formula  space group  method  net magnetisation with non-collinear spins allowed [μB per formula unit]
Fe$_2$TiO$_5$  No. 36  r2SCAN+U, by a search for non-collinear orders  0.00